Compound  Space group  Theory  Result
ZnGe2P  Pmm2  r2SCAN meta-GGA  first-neighbor distance r(Ge–P) 2.31 Å; first-neighbor distance r(Zn–P) 2.35 Å; nearest-neighbour Ge–Ge distance 2.46 Å
Ga$_2$Au$_3$Sr  C2/m, #12  r2SCAN meta-GGA  first-neighbor distance r(Au–Ga) 2.51 Å; first-neighbor distance r(Sr–Au) 3.29 Å; first-neighbor distance r(Sr–Ga) 3.30 Å
Dy$_5$S$_7$  C2/m, #12  r2SCAN meta-GGA  first-neighbor distance r(Dy–S) 2.67 Å
Rb₂KCd₂Cl₇  No. 139  r2SCAN+rVV10  first-neighbor distance r(Cd–Cl) 2.56 Å; first-neighbor distance r(Rb–Cl) 3.22 Å; first-neighbor distance r(K–Cl) 3.56 Å
L10 ZnPt  -  r2SCAN meta-GGA  first-neighbor distance r(Pt–Zn) 2.66 Å
VNiP  P-62m  r2SCAN meta-GGA  first-neighbor distance r(Ni–P) 2.21 Å; first-neighbor distance r(V–P) 2.39 Å
AgCs$_3$Po  P6$_3$/m, #176  r2SCAN+rVV10  nearest-neighbour Ag–Ag distance 2.78 Å; first-neighbor distance r(Cs–Ag) 3.74 Å; first-neighbor distance r(Cs–Po) 3.92 Å
FeTaZr  Imma, #74  r2SCAN meta-GGA  nearest-neighbour Fe–Fe distance 2.62 Å; first-neighbor distance r(Ta–Fe) 2.63 Å; first-neighbor distance r(Zr–Fe) 3.01 Å
Al$_9$FeMg  P6$_3$/mmc, #194  r2SCAN meta-GGA  first-neighbor distance r(Fe–Al) 2.40 Å; first-neighbor distance r(Mg–Al) 3.17 Å
InScLa$_2$O  P4/mmm, #123  r2SCAN meta-GGA  first-neighbor distance r(Sc–O) 2.19 Å; first-neighbor distance r(La–O) 2.61 Å; first-neighbor distance r(La–In) 3.40 Å
Pt$_3$ScCa$_2$Ge$_4$  P$\bar{4}$m2, #115  r2SCAN meta-GGA  first-neighbor distance r(Pt–Ge) 2.48 Å; first-neighbor distance r(Sc–Ge) 2.69 Å; first-neighbor distance r(Ca–Ge) 3.19 Å
MnSr$_4$As$_4$  P4$_2$/nmc, #137  r2SCAN+rVV10  first-neighbor distance r(Mn–As) 2.42 Å; first-neighbor distance r(Sr–As) 3.17 Å